| crystal | space group | system | method | remark | result | experiment |
|---|---|---|---|---|---|---|
| SnAu4Sb | P1 | - | r²SCAN | - | formation energy relative to the convex hull 49 meV per atom; atomisation energy per atom 3.26 eV/atom; electronic DOS g(E_F) 0.35 per eV per atom; unenhanced Sommerfeld coefficient γ 4.98 mJ/(mol K²); ρ_calc 12.75 g/cc; formation energy per atom including spin-orbit coupling -0.007 eV/atom | - |
| ZrHfCa2Sb4 | P2/m | - | r²SCAN+rVV10 | - | formation energy relative to the convex hull 0.0 meV per atom; atomisation energy per atom 4.49 eV/atom; electronic DOS g(E_F) 0.19 per eV per atom; unenhanced Sommerfeld coefficient γ 3.60 mJ/(mol K²); ρ_calc 6.26 g/cc; formation energy per atom including spin-orbit coupling -0.956 eV/atom | - |
| NiTa2B2 | P4/mbm | - | r²SCAN | - | formation energy relative to the convex hull 76 meV per atom; atomisation energy per atom 7.27 eV/atom; electronic DOS g(E_F) 0.46 per eV per atom; unenhanced Sommerfeld coefficient γ 5.45 mJ/(mol K²); ρ_calc 13.22 g/cc; formation energy per atom including spin-orbit coupling -0.680 eV/atom | - |
| RhZr3 | P4/mmm | - | r²SCAN | - | formation energy relative to the convex hull 21 meV per atom; atomisation energy per atom 6.05 eV/atom; electronic DOS g(E_F) 0.96 per eV per atom; unenhanced Sommerfeld coefficient γ 9.04 mJ/(mol K²); ρ_calc 7.72 g/cc | RhZr3 (amorphous): density = 7.56 g/cm³ (melt-spun metallic glass, nominal composition); RhZr3 (amorphous): Sommerfeld coefficient = 6.5 ×10⁻⁴ k_B/K per atom (specific heat) |
| Ga3Cr4Zr2N3 | C2/c | - | r²SCAN | - | formation energy relative to the convex hull 90 meV per atom; atomisation energy per atom 4.79 eV/atom; electronic DOS g(E_F) 0.58 per eV per atom; unenhanced Sommerfeld coefficient γ 16.4 mJ/(mol K²); ρ_calc 7.13 g/cc | - |
| Ni4Ti2HfSb4 | I-42m | - | r²SCAN | - | heat capacity C_v at 50 K 60 J/(mol K); heat capacity C_v at 100 K 160 J/(mol K); heat capacity C_v at 200 K 234 J/(mol K); heat capacity C_v at 298 K 255 J/(mol K); heat capacity C_v at 600 K 270 J/(mol K); heat capacity C_v at 1000 K 273 J/(mol K) | - |
| Mn2TbBaO6 | Cmmm | - | r²SCAN+U | - | formation energy relative to the convex hull 50 meV per atom; electronic DOS g(E_F) 0.12 per eV per atom; unenhanced Sommerfeld coefficient γ 2.8 mJ/(mol K²); ρ_calc 7.20 g/cc; total moment (4f moments not included) 7 μB per formula unit | - |
| HfZrVSe6 | R3 | - | PBEsol+DMFT | - | electronic specific heat coefficient 51.957 mJ/(mol K²) | - |
| AuPdTi6 | Pm-3 | - | PET-OMAD-S (machine-learned potential) | - | lowest zone-centre optic mode frequency (negative when imaginary) 118.1 cm^-1; average linear thermal expansion coefficient at 300 K 10.53 ppm/K; Grüneisen parameter at 300 K 1.715; C_p(300 K) 190.72 J/(mol K); S_298.15 253.44 J/(mol K) | - |
| ScNiRhAl | F-43m | - | r²SCAN | - | formation energy relative to the convex hull 50 meV per atom; atomisation energy per atom 5.27 eV/atom; electronic DOS g(E_F) 0.67 per eV per atom; unenhanced Sommerfeld coefficient γ 6.32 mJ/(mol K²); ρ_calc 6.79 g/cc | - |
| Ti3O | P312 | - | r²SCAN | - | heat capacity C_v at 50 K 7.6 J/(mol K); heat capacity C_v at 100 K 34.0 J/(mol K); heat capacity C_v at 200 K 69.6 J/(mol K); heat capacity C_v at 298 K 83.6 J/(mol K); heat capacity C_v at 600 K 95.2 J/(mol K); heat capacity C_v at 1000 K 98.0 J/(mol K) | - |
| Pu2MnH6 | Fm-3m | - | r²SCAN | - | formation energy relative to the convex hull 69 meV per atom; atomisation energy per atom 3.09 eV/atom; electronic DOS g(E_F) 0.64 per eV per atom; unenhanced Sommerfeld coefficient γ 13.59 mJ/(mol K²); ρ_calc 10.13 g/cc; formation energy per atom including spin-orbit coupling -0.435 eV/atom | - |
| Ir2RhTa3 | P4/mmm | - | r²SCAN | - | formation energy relative to the convex hull 28 meV per atom; atomisation energy per atom 7.86 eV/atom; electronic DOS g(E_F) 0.70 per eV per atom; unenhanced Sommerfeld coefficient γ 9.90 mJ/(mol K²); ρ_calc 18.09 g/cc; formation energy per atom including spin-orbit coupling -0.606 eV/atom | - |
| pyrite IrO2 | - | - | r²SCAN | - | isobaric heat capacity at 300 K 53.7 J/(mol K); specific heat capacity at 300 K 0.239 J g⁻¹ K⁻¹; electronic heat capacity 1.2 J/(mol K) | IrO2 (P42/mnm): heat capacity = 57.3 J/(mol K) (298 K) |
| Sc3Zr3TiN8 | R-3m | - | r²SCAN | - | formation energy relative to the convex hull 53 meV per atom; atomisation energy per atom 6.74 eV/atom; electronic DOS g(E_F) 0.12 per eV per atom; unenhanced Sommerfeld coefficient γ 4.2 mJ/(mol K²); ρ_calc 5.23 g/cc | - |
| amorphous Zr50Nb35Ti15 oxide | - | - | r²SCAN+rVV10 | a learned potential made the glass | vibrational contribution to the entropy at 300 K 2.21 k_B per atom; zero-point energy 70.9 meV per atom | - |
| Ir3Dy2Ge5 | Ibam | - | r²SCAN | 4f levels left out | formation energy relative to the convex hull 3 meV per atom; electronic DOS g(E_F) 0.34 per eV per atom; unenhanced Sommerfeld coefficient γ 7.9 mJ/(mol K²); ρ_calc 11.76 g/cc; formation energy per atom including spin-orbit coupling -0.778 eV/atom | - |
| Ti6IrCu | I4/mmm | - | r²SCAN | - | formation energy relative to the convex hull 44 meV per atom; atomisation energy per atom 5.20 eV/atom; electronic DOS g(E_F) 0.97 per eV per atom; unenhanced Sommerfeld coefficient γ 18.32 mJ/(mol K²); ρ_calc 7.16 g/cc; formation energy per atom including spin-orbit coupling -0.307 eV/atom | - |
| SnCu2Sc6 | Immm | - | r²SCAN | - | formation energy relative to the convex hull 48 meV per atom; atomisation energy per atom 4.23 eV/atom; electronic DOS g(E_F) 0.73 per eV per atom; unenhanced Sommerfeld coefficient γ 15.48 mJ/(mol K²); ρ_calc 4.48 g/cc; formation energy per atom including spin-orbit coupling -0.314 eV/atom | - |
| PtFe8Nb3 | P3m1 | - | r²SCAN | - | formation energy relative to the convex hull 68 meV per atom; atomisation energy per atom 5.28 eV/atom; electronic DOS g(E_F) 1.02 per eV per atom; unenhanced Sommerfeld coefficient γ 28.9 mJ/(mol K²); ρ_calc 9.50 g/cc; formation energy per atom including spin-orbit coupling -0.085 eV/atom | - |
| A15 AuV3 | Pm-3n | - | PBEsol+DMFT | - | electronic specific heat coefficient 38.200 mJ/(mol K²) | - |
| Sn3FeLa(100) | I4mm | 9.3 Å film | PBEsol+DMFT | - | electronic specific heat coefficient 42.740 mJ/(mol K²) | - |
| Zn2Ni5As | I4/mmm | - | PBEsol+DMFT | - | electronic specific heat coefficient 14.744 mJ/(mol K²) | - |
| SnF4 | I4/mmm | - | r²SCAN+rVV10 | - | vibrational contribution to the entropy at 50 K 9.5 J/(mol K); vibrational contribution to the entropy at 100 K 36.0 J/(mol K); vibrational contribution to the entropy at 200 K 85.5 J/(mol K); vibrational contribution to the entropy at 298 K 124.0 J/(mol K); vibrational contribution to the entropy at 600 K 202.0 J/(mol K); vibrational contribution to the entropy at 1000 K 263.5 J/(mol K) | standard entropy = 115 J/(mol K) (298.15 K) |
| YPd5Ga7 | Imm2 | - | r²SCAN | - | formation energy relative to the convex hull 81 meV per atom; atomisation energy per atom 4.03 eV/atom; electronic DOS g(E_F) 0.33 per eV per atom; unenhanced Sommerfeld coefficient γ 10.0 mJ/(mol K²); ρ_calc 8.68 g/cc | - |
| HfTa2VS8 | P2/m | - | PBEsol+DMFT | - | electronic specific heat coefficient 47.99 mJ/(mol K²) | - |
| IrTaTi2(110) | P4/mmm | 4.4 Å film | PBEsol+DMFT | - | electronic specific heat coefficient 12.552 mJ/(mol K²) | - |
| Sm2BiHO | I-4m2 | - | r²SCAN | 4f levels left out | electronic DOS g(E_F) 0.13 per eV per atom; unenhanced Sommerfeld coefficient γ 1.50 mJ/(mol K²); ρ_calc 8.86 g/cc; density of states at the Fermi level with spin-orbit coupling 0.11 per eV per atom | - |
| Cs3NpO4(OH)2·3H2O | C2/c | - | r²SCAN | - | heat capacity C_v at 50 K 111 J/(mol K); heat capacity C_v at 100 K 189 J/(mol K); heat capacity C_v at 200 K 275 J/(mol K); heat capacity C_v at 298 K 326 J/(mol K); heat capacity C_v at 600 K 403 J/(mol K); heat capacity C_v at 1000 K 445 J/(mol K) | - |
| Zn2NaK3F9 | P-3m1 | - | r²SCAN | - | formation energy relative to the convex hull 3 meV per atom; atomisation energy per atom 3.68 eV/atom; electronic DOS g(E_F) 0.20 per eV per atom; unenhanced Sommerfeld coefficient γ 7.2 mJ/(mol K²); ρ_calc 3.59 g/cc | - |
| Ag6InGa5 | C2/m | - | r²SCAN | - | formation energy relative to the convex hull 70 meV per atom; atomisation energy per atom 2.77 eV/atom; electronic DOS g(E_F) 0.31 per eV per atom; unenhanced Sommerfeld coefficient γ 8.9 mJ/(mol K²); ρ_calc 8.67 g/cc | - |
| Pd4MnSb | C2/m | - | r²SCAN | - | formation energy relative to the convex hull 66 meV per atom; atomisation energy per atom 4.11 eV/atom; electronic DOS g(E_F) 0.44 per eV per atom; unenhanced Sommerfeld coefficient γ 6.18 mJ/(mol K²); ρ_calc 10.54 g/cc; formation energy per atom including spin-orbit coupling -0.403 eV/atom | - |